DFT results

Task: estimate the PBEsol, harmonic, at constant volume result for gamma-LiFeO2 (I41/amd).
Answer: constant-volume heat capacity at 298 K (PBEsol, harmonic approximation) 79.6 J/(mol K)
As measured, LiFeO2 (phase not stated) has a heat capacity of 82.8 J/(mol K) (298 K).